First-principles data

formula & symmetry & method & remark & result \\
\hline
hexagonal BaZnBe2O4 & P-62c & r2SCAN & - & formation energy from the elements -2.58 eV per atom \\
tetragonal Ni3Pt & P4/mmm & r2SCAN & metallic, and in good metals electrons carry most of the heat & bulk-to-shear modulus ratio 2.43; longitudinal wave velocity 5.17 km/s; shear wave velocity 2.67 km/s; mean sound velocity vm 2.98 km/s; Debye temperature (ΘD) 389 K; κ_min 1.1 W/m·K \\